Computed values

According to r2SCAN+rVV10, monoclinic Ba₃Bi₂S₇ (#12) has an average Bader charge of Ba of 1.50 e, an average Bader charge of Bi of 1.16 e and an average Bader charge of S of -0.97 e.

At the MEAM (force field) level, orthorhombic TiNi₃ (#59) shows a frequency of the lowest Γ-point optical mode (negative values denote imaginary frequencies) of 134.4 cm-1.

At the r2SCAN + SOC level, Ra2TeS (R-3m) shows a Δ_SO of 0.69 eV, a spin-orbit-induced spin splitting in the valence band of 0.00 meV, a spin-splitting coefficient α_VB of 0.00 eV Å, a spin-splitting energy ΔE (CB) of 0.00 meV and a linear spin-splitting coefficient of the conduction band of 0.00 eV Å.

At the r2SCAN+rVV10 level, tetragonal barium ditelluride (BaTe₂) (#140) shows a modulus of elasticity in shear of 18.0 GPa, a Young's modulus (Y) of 45.8 GPa, a transverse contraction ratio of 0.27, a mass density of 5.63 g cm⁻³, a bulk modulus (K) of 33.1 GPa and a universal elastic anisotropy (A_U) of 0.76.

According to r²SCAN, tetragonal Y₂Pd (#139) has an average volume per atom of 25.3 Å^3/atom.

According to HSE06, the N_C–V_C pair in cubic carbon (C) (#227) has a charge-state transition level (0/+1) referenced to the VBM of 0.87 eV, a charge-state transition level (0/+1) under the CBM of 4.43 eV, a charge-state transition level (-1/0) referenced to the VBM of 2.60 eV, a charge-state transition level (-1/0) under the CBM of 2.70 eV, a charge-state transition level (-2/-1) referenced to the VBM of 4.89 eV and a charge-state transition level (-2/-1) under the CBM of 0.41 eV.

According to r²SCAN, orthorhombic NiPd₄In (#65) (pressure: 3 GPa) has a largest Pd–ligand distance in the first coordination shell of 2.815 Å and a relative volume change of -1.721 %.

At the r²SCAN level, orthorhombic Ga₅Bi (#65) shows a nearest-neighbour Ga–Ga distance of 2.66 Å and a shortest Ga–Bi bond length of 3.12 Å.

According to HSE06, monoclinic C₁₀H₁₀N₄O₆Zn (#14) has a calculated direct band gap of 4.10 eV and a calculated E_gap with SO coupling of 4.10 eV.

According to r2SCAN+rVV10, tetragonal tantalum dioxide (110) on cubic indium phosphide (110) has a minimum interfacial distance of 1.71 Å and an interfacial dipole energy of -0.27 eV.

According to r²SCAN, tetragonal V₄Mo₅Cr (#123) has an average volume per atom of 14.1 Å^3/atom.

At the Eliashberg theory (on r2SCAN's linear response, with PBEsol's spin-orbit correction) level, tetragonal LaPtAl₃ (#107) shows a λ × mean-squared phonon energy from r2SCAN (SOC correction included, if any) of 201 meV² and an Allen-Dynes logarithmic average frequency ω_ln (r2SCAN, any SOC correction included) of 15.5 meV.